r2SCAN+rVV10 run on rhenium(0001)/SrPd5(0001) interface, lattice match 2 finished: work per unit area to separate the interface into two free surfaces = 4.41 J m⁻², closest atomic contact across the interface = 2.69 Å, Φ(Re) − Φ(SrPd5) = 0.125 eV
r2SCAN+rVV10 run on P6/mmm NbAu2(10-11) on R-3m B(11-20) (remark: this method failed a lab check: work of separation) finished: work per unit area to separate the interface into two free surfaces = 2.90 J m⁻²
r2SCAN+rVV10 run on Ti3Se4(10-10)/ruthenium(0001) interface finished: work per unit area to separate the interface into two free surfaces = 2.21 J m⁻², closest atomic contact across the interface = 2.43 Å, Φ(Ti3Se4) − Φ(Ru) = -1.51 eV
r2SCAN+rVV10 run on gallium phosphate (10-12)/Ca4Bi2O(001) interface finished: work per unit area to separate the interface into two free surfaces = 1.49 J m⁻², closest atomic contact across the interface = 2.09 Å, interface dipole potential step ΔV = 2.68 eV
r2SCAN+rVV10 run on molybdenum mononitride (10−10)/rhodium(111) interface finished: reversible work per unit area to separate the interface into two free surfaces = 3.41 J m⁻², work of adhesion (limited to the metal's work of cohesion) = 3.41 J m⁻², equilibrium wetting angle θeq = 73.8 deg, interfacial distance = 1.66 Å
r2SCAN+rVV10 run on Pm-3m HfIr3(111) on P63/mmc Ti2AlC(0001) finished: work per unit area to separate the interface into two free surfaces = 5.71 J m⁻², closest atomic contact across the interface = 2.57 Å, Φ(HfIr3) − Φ(Ti2AlC) = 0.18 eV
r2SCAN+rVV10 run on Pm-3m ScPt(111) on I4/mcm CoSn2(110) finished: work per unit area to separate the interface into two free surfaces = 2.34 J m⁻², closest atomic contact across the interface = 2.42 Å, Φ(ScPt) − Φ(CoSn2) = -1.79 eV
r2SCAN+rVV10 run on Fm-3m HfB12(111) on Fm-3m Cu(111) finished: work per unit area to separate the interface into two free surfaces = 4.13 J m⁻², closest atomic contact across the interface = 2.13 Å, Φ(HfB12) − Φ(Cu) = 0.490 eV
r2SCAN+rVV10 run on rhodium silicide (100)/magnesium oxide (100) interface (remark: this method failed a lab check: work of separation) finished: work per unit area to separate the interface into two free surfaces = 0.84 J m⁻²
r2SCAN+rVV10 run on cadmium silicon arsenide (110)/CaCd2Sb2(0001) interface finished: work per unit area to separate the interface into two free surfaces = 0.594 J m⁻², closest atomic contact across the interface = 2.60 Å, interface dipole potential step ΔV = 0.784 eV
r2SCAN+rVV10 run on Ir3Si(001)/Nb3Te4(10-10) interface finished: work per unit area to separate the interface into two free surfaces = 2.39 J m⁻², closest atomic contact across the interface = 2.58 Å, Φ(Ir3Si) − Φ(Nb3Te4) = 1.75 eV
r2SCAN+rVV10 run on silver selenate (011)/cobalt chromite (110) interface finished: work per unit area to separate the interface into two free surfaces = 1.65 J m⁻², closest atomic contact across the interface = 1.96 Å